Calculated properties

Q: What does r2SCAN+U give for Tm3U2O10 (C2/m)?
A: The volume is 12.2 Å³/atom.

Q: What does r2SCAN+rVV10 give for Bi3In5S12 (Ia-3d)?
A: The calculated least direct gap is 2.28 eV and the calculated band gap with spin-orbit coupling is 1.70 eV.

Q: What does r²SCAN give for MnAu4Sn (P4/mmm) (remark: metallic, and in good metals electrons carry most of the heat)?
A: The bulk over shear modulus is 4.77, the longitudinal sound speed is 3.18 km/s, the transverse sound speed is 1.29 km/s, the mean sound speed is 1.46 km/s, the Debye temperature is 164 K and the minimum lattice thermal conductivity is 0.46 W/(m K).

Task: estimate the r2SCAN+rVV10 shifted to the HSE06 gap result for Rb2GeCl4F2 (C2/m).
Answer: refractive index at long wavelengths 1.64, electronic permittivity 2.68, refractive index at 589 nm 1.66, birefringence at long wavelengths 0.077, birefringence at 589 nm 0.086 and Abbe number 49